Computed values

## InCu2Ca5 in Fmmm, neutral indium antisite on the calcium site (14-fold site), 32-atom cell
GGA-PBEsol results
mean density of states in a window of roughly ±0.4 eV centred on EF: 0.702 states/eV per atom

## B1 BaS, europium-for-barium substitution
r2SCAN+rVV10 with HSE06 band edges results
remark: further charges may be stable
ε(+/0) − Ev: 1.27 eV
Ec − ε(+/0): 1.85 eV